First-principles data

Calculations on Li incorporated on the Be sublattice (LiBe) in α-BeI2 in #72 (chemical potentials set by the host's decomposition products) with r2SCAN+rVV10 with HSE06 band edges (remark: further charges may be stable) yield a ΔEf(q = 0) with the Fermi energy at the VBM of 1.57 eV and a ΔEf(q = -1) with the Fermi energy at the VBM of 2.84 eV.
Calculations on Cu on the Ga site (CuGa) in CuGa3As2Se2 in #115 (Wyckoff position 1d (0, 0, 0.5), growth conditions most favorable for the defect) with r2SCAN with HSE06 band edges (remark: further charges may be stable) yield a ΔEf(q = 0) with the Fermi energy at the VBM of 1.30 eV, a ΔEf(q = -1) with the Fermi energy at the VBM of 1.35 eV and a ΔEf(q = -2) with the Fermi energy at the VBM of 1.55 eV.
Calculations on Ce on Ac's site in AcSF in P4/nmm (in the growth that favours it most) with r2SCAN with HSE06 band edges yield a ΔEf(q = +1) with the Fermi energy at the VBM of -0.78 eV, a ΔEf(q = 0) with the Fermi energy at the VBM of 0.13 eV and a ΔEf(q = -1) with the Fermi energy at the VBM of 3.65 eV.
With r2SCAN+rVV10 with HSE06 band edges, we obtain for O on Sb's site in Al4SbAs3 in P-43m (in the growth that favours it most) a ΔEf(q = +1) with the Fermi energy at the VBM of 1.82 eV, a ΔEf(q = 0) with the Fermi energy at the VBM of 2.97 eV and a ΔEf(q = -1) with the Fermi energy at the VBM of 4.16 eV.
With r2SCAN with HSE06 band edges, we obtain for Mg incorporated on the Al sublattice (MgAl) in Ca4Al2Si2O11 in #5 (in the growth limit that most favours this defect) (remark: further charges may be stable) a ΔEf(q = +1) with the Fermi energy at the VBM of 1.50 eV, a ΔEf(q = 0) with the Fermi energy at the VBM of 1.39 eV and a ΔEf(q = -1) with the Fermi energy at the VBM of 2.86 eV.
Calculations on a native H interstitial (H_i) in β-SrNH (in the growth limit that most favours this defect) with r2SCAN with HSE06 band edges (remark: further charges may be stable) yield a ΔEf(q = +1) with the Fermi energy at the VBM of -0.96 eV and a ΔEf(q = -1) with the Fermi energy at the VBM of 3.48 eV.
Calculations on Sn on Sb's site in SbP5O14 in Pnma (in the growth that favours it most) with r2SCAN with HSE06 band edges yield a ΔEf(q = +1) with the Fermi energy at the VBM of -1.11 eV, a ΔEf(q = 0) with the Fermi energy at the VBM of 1.39 eV and a ΔEf(q = -1) with the Fermi energy at the VBM of 4.16 eV.
Calculations on Fe incorporated on the Cu sublattice (FeCu) in Cu2InAlTe4 in #82 (2c site at fractional coordinates (0, 0.5, 0.25), growth optimized for forming this defect) with r2SCAN+rVV10 with HSE06 band edges yield a ΔEf(q = +1) with the Fermi energy at the VBM of 0.12 eV, a ΔEf(q = 0) with the Fermi energy at the VBM of 0.73 eV and a ΔEf(q = -1) with the Fermi energy at the VBM of 2.71 eV.
With r2SCAN with HSE06 band edges, we obtain for Y incorporated on the Sr sublattice (YSr) in SrLaGaO4 in #107 (in the growth limit that most favours this defect) (remark: further charges may be stable) a ΔEf(q = +1) with the Fermi energy at the VBM of -2.62 eV and a ΔEf(q = 0) with the Fermi energy at the VBM of 2.15 eV.
With r2SCAN+rVV10 with HSE06 band edges, we obtain for Al on the Ga site (AlGa) in GaAlTe3 in #9 (in the growth limit that most favours this defect) a ΔEf(q = 0) with the Fermi energy at the VBM of 0.00 eV and a ΔEf(q = -2) with the Fermi energy at the VBM of 3.49 eV.
Calculations on O incorporated on the P sublattice (OP) in Sr3In2P4 in #58 (4g site at (0.24, 0.57, 0), under growth conditions most favorable to the defect) with r2SCAN+rVV10 with HSE06 band edges yield a ΔEf(q = +1) with the Fermi energy at the VBM of 0.89 eV and a ΔEf(q = -1) with the Fermi energy at the VBM of 2.93 eV.
Calculations on P on Si's site in Ca4Si2O7F2 in P21/c (site 4e at 0.35 0.69 0.88, in the growth that favours it most) with r2SCAN with HSE06 band edges yield a ΔEf(q = +1) with the Fermi energy at the VBM of -3.44 eV and a ΔEf(q = -1) with the Fermi energy at the VBM of 6.53 eV.
Calculations on O vacancy in AgNb3O8 in Ibam (site 8j at 0.11 0.57 0, in equilibrium with the phases into which the crystal would decompose) with r2SCAN with HSE06 band edges (remark: further charges may be stable) yield a ΔEf(q = +2) with the Fermi energy at the VBM of -1.61 eV, a ΔEf(q = +1) with the Fermi energy at the VBM of 0.71 eV and a ΔEf(q = 0) with the Fermi energy at the VBM of 2.97 eV.
With r2SCAN with HSE06 band edges, we obtain for a missing P atom (VP) in chalcopyrite-type ZnSiP2 (in the growth limit that most favours this defect) a ΔEf(q = -3) with the Fermi energy at the VBM of 8.27 eV.
Calculations on F on S's site in YGaS3 in Ama2 (site 4b at 0.25 0.39 0.71, in the growth that favours it most) with r2SCAN+rVV10 with HSE06 band edges yield a ΔEf(q = +1) with the Fermi energy at the VBM of -0.26 eV, a ΔEf(q = 0) with the Fermi energy at the VBM of 1.62 eV and a ΔEf(q = -1) with the Fermi energy at the VBM of 3.64 eV.
With r2SCAN with HSE06 band edges, we obtain for Cl incorporated on the F sublattice (ClF) in orthorhombic BaF2 (4c site at fractional coordinates (0.47, 0.25, 0.83), growth optimized for forming this defect) a ΔEf(q = +2) with the Fermi energy at the VBM of -2.05 eV.
With r2SCAN with HSE06 band edges, we obtain for N incorporated on the S sublattice (NS) in Cu6Zn3Sn3Se4S8 in #8 (Wyckoff site 2a, (x, y, z) = (0.03, 0, 0.08), atomic chemical potentials minimizing the defect formation energy) a ΔEf(q = 0) with the Fermi energy at the VBM of 3.08 eV and a ΔEf(q = -1) with the Fermi energy at the VBM of 3.13 eV.
With r2SCAN with HSE06 band edges, we obtain for N incorporated on the O sublattice (NO) in Mg6GeO8 in #225 (site 24e, (x, y, z) = (0.23, 0, 0), μ limit with the lowest defect E_form) a ΔEf(q = +3) with the Fermi energy at the VBM of 1.84 eV, a ΔEf(q = +2) with the Fermi energy at the VBM of 1.70 eV, a ΔEf(q = +1) with the Fermi energy at the VBM of 2.23 eV, a ΔEf(q = 0) with the Fermi energy at the VBM of 3.68 eV and a ΔEf(q = -1) with the Fermi energy at the VBM of 6.39 eV.
Calculations on a native Bi interstitial (Bi_i) in Bi2Pt2O7 pyrochlore (chemical potentials set by the host's decomposition products) with r2SCAN with HSE06 band edges (remark: further charges may be stable) yield a ΔEf(q = +3) with the Fermi energy at the VBM of 3.40 eV and a ΔEf(q = +2) with the Fermi energy at the VBM of 4.74 eV.
With r2SCAN with HSE06 band edges, we obtain for Sb vacancy in Tb3Cu3Sb4 in I-43d (in the growth that favours it most) a ΔEf(q = +2) with the Fermi energy at the VBM of 2.60 eV, a ΔEf(q = +1) with the Fermi energy at the VBM of 2.54 eV, a ΔEf(q = 0) with the Fermi energy at the VBM of 2.60 eV, a ΔEf(q = -1) with the Fermi energy at the VBM of 2.87 eV, a ΔEf(q = -2) with the Fermi energy at the VBM of 3.83 eV and a ΔEf(q = -3) with the Fermi energy at the VBM of 4.96 eV.
Calculations on a missing Cd atom (VCd) in ordered CdTe0.2S0.8 in #119 (site 4e, (x, y, z) = (0, 0, 0.19), μ limit with the lowest defect E_form) with r2SCAN+rVV10 with HSE06 band edges (remark: further charges may be stable) yield a ΔEf(q = +3) with the Fermi energy at the VBM of 1.89 eV, a ΔEf(q = +2) with the Fermi energy at the VBM of 1.50 eV, a ΔEf(q = -1) with the Fermi energy at the VBM of 1.83 eV and a ΔEf(q = -2) with the Fermi energy at the VBM of 3.05 eV.
Calculations on Li incorporated on the Cd sublattice (LiCd) in Cu2CdSiSe3S in #8 (in the growth limit that most favours this defect) with r2SCAN with HSE06 band edges yield a ΔEf(q = 0) with the Fermi energy at the VBM of 0.76 eV and a ΔEf(q = -1) with the Fermi energy at the VBM of 0.84 eV.
With r2SCAN with HSE06 band edges, we obtain for As on S's site in Ag3Cu3P2S8 in P1 (site 1a at 0.86 0.82 0.28, in the growth that favours it most) (remark: further charges may be stable) a ΔEf(q = 0) with the Fermi energy at the VBM of 0.98 eV and a ΔEf(q = -1) with the Fermi energy at the VBM of 2.05 eV.
With r2SCAN with HSE06 band edges, we obtain for Sb on Sn's site in half-Heusler HfNiSn in F-43m (in the growth that favours it most) (remark: further charges may be stable; Its formation energy is below zero at every Fermi level, so either the crystal takes up this defect in bulk, or a competing phase that would limit it isn't listed) a ΔEf(q = +1) with the Fermi energy at the VBM of -0.81 eV and a ΔEf(q = 0) with the Fermi energy at the VBM of -0.36 eV.
With r2SCAN+rVV10 with HSE06 band edges, we obtain for Ta incorporated on the Th sublattice (TaTh) in ThCl4 in #141 (in the growth limit that most favours this defect) a ΔEf(q = +1) with the Fermi energy at the VBM of -0.99 eV, a ΔEf(q = 0) with the Fermi energy at the VBM of 1.67 eV and a ΔEf(q = -1) with the Fermi energy at the VBM of 5.30 eV.
Calculations on Sn incorporated on the Bi sublattice (SnBi) in alpha-Bi2Mo3O12 (site 4e, (x, y, z) = (0.09, 0.13, 0.42), μ limit with the lowest defect E_form) with r2SCAN with HSE06 band edges yield a ΔEf(q = 0) with the Fermi energy at the VBM of 1.96 eV and a ΔEf(q = -1) with the Fermi energy at the VBM of 3.89 eV.
Calculations on Mn incorporated on the Cu sublattice (Mn_Cu) in RbCu2VS4 in #40 (Wyckoff position 4b at (0.25, 0.4, 0.25), most favourable chemical potential limit for the defect) with r2SCAN with HSE06 band edges yield a ΔEf(q = -1) with the Fermi energy at the VBM of 1.92 eV.
With r2SCAN+rVV10 with HSE06 band edges, we obtain for Ti incorporated on the Nb sublattice (TiNb) in Au3NbTe4 in #215 (in the growth limit that most favours this defect) a ΔEf(q = 0) with the Fermi energy at the VBM of 0.72 eV and a ΔEf(q = -1) with the Fermi energy at the VBM of 0.77 eV.
Calculations on Mg incorporated on the Cu sublattice (MgCu) in CuGa3As2Te2 in #115 (in the growth limit that most favours this defect) with r2SCAN+rVV10 with HSE06 band edges yield a ΔEf(q = +1) with the Fermi energy at the VBM of 0.29 eV and a ΔEf(q = 0) with the Fermi energy at the VBM of 1.21 eV.
With r2SCAN+rVV10 with HSE06 band edges, we obtain for S incorporated on the F sublattice (SF) in Sn3F8 in #14 (site 4e, (x, y, z) = (0.31, 0.04, 0.14), μ limit with the lowest defect E_form) a ΔEf(q = 0) with the Fermi energy at the VBM of 1.50 eV and a ΔEf(q = -1) with the Fermi energy at the VBM of 3.18 eV.
Calculations on Si incorporated on the Ga sublattice (SiGa) in Ca2BiGaO6 in #14 (chemical potentials set by the host's decomposition products) with r2SCAN with HSE06 band edges (remark: further charges may be stable) yield a ΔEf(q = +1) with the Fermi energy at the VBM of -0.21 eV and a ΔEf(q = 0) with the Fermi energy at the VBM of 2.51 eV.
Calculations on F incorporated on the O sublattice (FO) in LuBiO3 in #15 (8f site at (0.15, 0.04, 0.83), most favorable growth conditions for the defect) with r2SCAN with HSE06 band edges (remark: further charges may be stable) yield a ΔEf(q = +1) with the Fermi energy at the VBM of -2.14 eV.